Simulation summary

Task: estimate the DFT (r2SCAN) result for Sr2Pd3AuZn4 (space group No. 115).
Answer: field gradient Vzz (Sr) 0.19 ×10²¹ V/m², field gradient's asymmetry (Sr) 0.81, quadrupole coupling size (Sr) 1.39 MHz and highest NQR line (Sr) 0.218 MHz